Computed values

Task: estimate the r2SCAN+rVV10 result for α-BeI2 (space group Ibam).
Answer: average self-force constant of Be 92 N/m and average self-force constant of I 74 N/m

Q: What does HSE06 with spin–orbit coupling give for CB electrons in Ba2ZnTeO6 (space group R-3m)?
A: The 600 K Seebeck coefficient when doped to 1e+18 carriers per cubic centimeter is -469 uV/K, the 600 K Seebeck coefficient when doped to 1e+19 carriers per cubic centimeter is -274 uV/K and the 600 K Seebeck coefficient when doped to 1e+20 carriers per cubic centimeter is -111 uV/K.

Q: What does r²SCAN give for InGa2Ge2 (space group I4/mmm)?
A: The orbital-resolved DOS at E_F for In 5s (eV⁻¹ per In atom) is 0.091, the orbital-resolved DOS at E_F for In 5p (eV⁻¹ per In atom) is 0.30, the orbital-resolved DOS at E_F for Ga 4s (eV⁻¹ per Ga atom) is 0.10, the orbital-resolved DOS at E_F for Ga 4p (eV⁻¹ per Ga atom) is 0.21, the orbital-resolved DOS at E_F for Ge 4s (eV⁻¹ per Ge atom) is 0.060 and the orbital-resolved DOS at E_F for Ge 4p (eV⁻¹ per Ge atom) is 0.20.

Q: What does LDA give for ZrAuGa2 (space group P4/mmm)?
A: The formation energy per atom is -0.60 eV per atom.

Task: estimate the PBEsol+DMFT result for Co2Pt3Ni2 (space group Cm).
Answer: largest long-lived d-shell local moment in the paramagnetic state 1.646 Bohr magnetons and maximum instantaneous local moment of a d shell 1.911 Bohr magnetons

Q: What does r2SCAN+rVV10 give for Sb4Te3 (space group R-3m) (remark: metallic, and in good metals electrons carry most of the heat)?
A: The K/G is 1.53, the longitudinal sound velocity v_L is 3.15 km/s, the transverse wave speed c_T is 1.86 km/s, the Debye-averaged speed of sound is 2.06 km/s, the Debye temperature is 193 K and the κ_min is 0.38 W/mK.

Q: What does r²SCAN give for Y5In2O (space group Pnma)?
A: The orbital-resolved DOS at E_F for Y 4d (eV⁻¹ per Y atom) is 0.65, the orbital-resolved DOS at E_F for In 5s (eV⁻¹ per In atom) is 0.007, the orbital-resolved DOS at E_F for In 5p (eV⁻¹ per In atom) is 0.22 and the orbital-resolved DOS at E_F for O 2p (eV⁻¹ per O atom) is 0.034.

Task: estimate the r2SCAN+rVV10 result for BiCdO2Cl (space group P21/m).
Answer: energy required to separate the solid into free neutral atoms 3.61 eV per atom

Q: What does r2SCAN+rVV10 give for C20H40N4P2 (space group P-1)?
A: The stiffness coefficient c24 is 0.1 GPa, the stiffness coefficient c25 is -1.3 GPa, the stiffness coefficient c26 is -1.4 GPa, the stiffness coefficient c34 is -3.0 GPa, the stiffness coefficient c35 is -0.6 GPa and the stiffness coefficient c36 is 0.2 GPa.

Task: estimate the HSE06 with spin–orbit coupling result for MgCd4O5 (space group I4/m).
Answer: intrinsic electrical conductivity in the a direction divided by the relaxation time at 900 K 0.0039 ×10¹⁸ per Ω m s and intrinsic c-axis conductivity per unit relaxation time (σ_c/τ) at T = 900 K 0.0050 ×10¹⁸ per Ω m s

Task: estimate the r²SCAN result for TlLu(CO3)2 (space group C2/c).
Answer: hole effective mass at 2° from the normal to the bc plane 2.7 mₑ, effective mass of holes in the b direction 3.0 mₑ and hole effective mass at 2 degrees from the crystallographic c direction 5.3 mₑ

Task: estimate the r2SCAN+rVV10 with HSE06 band edges result for hexagonal WSe2(0001) deposited on tetragonal BaAu2O4(110).
Answer: band offset VBM(film) − VBM(substrate) 0.41 eV and band offset CBM(film) − CBM(substrate) -1.18 eV

Task: estimate the r²SCAN result for a (001) slab of V2BeSi3 (space group C222_1).
Answer: surface energy γ 2.21 J/m²

Q: What does r²SCAN give for WCrRh6 (space group P4/mmm)?
A: The average volume per atom is 13.8 Å³ per atom.

Task: estimate the r²SCAN result for BaZr2F10 (space group C2/c).
Answer: pressure shift rate of the highest-frequency vibrational mode 5.0 cm-1/GPa, Grüneisen parameter of the highest-frequency mode 0.32, γ_min for phonon modes with ω ≥ 50 cm-1 -1.1 and elastic bulk modulus 39 GPa

Q: What does r2SCAN+rVV10 give for La3AgN (space group Cmcm)?
A: The mean atoms-in-molecules (AIM) charge on La is 1.11 e, the mean atoms-in-molecules (AIM) charge on Ag is -1.51 e and the mean atoms-in-molecules (AIM) charge on N is -1.82 e.

Task: estimate the r²SCAN result for a (001) slab of Sc5HfN4 (space group C2/m).
Answer: surface energy γ 1.78 J/m²

Task: estimate the r²SCAN result for La2CoNi (space group Amm2).
Answer: Drude plasma energy ħΩ_p 2.41 eV, rms electron group velocity at E_F 2.91 ×10⁵ m/s, ρ·λ 26.0 ×10⁻¹⁶ Ω m², ħω_p,min 1.34 eV, largest intraband plasma frequency 3.07 eV and ρ × λ (best axis) 16.7 ×10⁻¹⁶ Ω m²

Task: estimate the r²SCAN result for Pd2Pt3Ge2 (space group C2/m).
Answer: unscreened Drude plasma energy 5.01 eV, minimum Drude plasma frequency over polarization directions 4.41 eV, energy of the lowest plasmon mode 16.24 eV, localized surface plasmon resonance quality factor −ε_1/ε_2 at 633 nm 0.14, α_s (opaque sample) 41 % and visible light transmission (VLT) through a 10 nm film 29 %

Q: What does r2SCAN with spin–orbit coupling give for holes in BiSbF8 (space group P21/m) (remark: The holes are so heavy that they may hop rather than move in bands, which the calculation assumes)?
A: The maximum PF/τ at 300 K is 9.2 ×10¹⁰ W/(m K² s), the maximum PF/τ at 600 K is 16 ×10¹⁰ W/(m K² s) and the maximum PF/τ at 900 K is 19 ×10¹⁰ W/(m K² s).

Task: estimate the r2SCAN+rVV10 result for Mg(BF4)2 (space group C2/m).
Answer: K/G 1.68, longitudinal sound velocity v_L 3.72 km/s, transverse wave speed c_T 2.14 km/s, Debye-averaged speed of sound 2.38 km/s, Debye temperature 316 K and κ_min 0.89 W/mK

Task: estimate the PET-OMat-S (machine-learned potential) result for LaCoSi3 (space group I4mm).
Answer: formation energy per atom -0.68 eV per atom

Q: What does r2SCAN+U give for CuCrRuO6 (space group Cc)?
A: The mean atoms-in-molecules (AIM) charge on Cu is 1.33 e, the mean atoms-in-molecules (AIM) charge on Cr is 2.07 e, the mean atoms-in-molecules (AIM) charge on Ru is 2.19 e and the mean atoms-in-molecules (AIM) charge on O is -0.93 e.

Q: What does r2SCAN+U give for Sr4Ni3O9 (space group P321)?
A: The m_e* in the ab plane is 7.6 mₑ and the m_e*[001] is 8.0 mₑ.